Computed values

We ran r²SCAN on a (103) slab of intermetallic V9Mn12InGa2 in I4/mmm and found that its surface energy is 1.92 J/m2.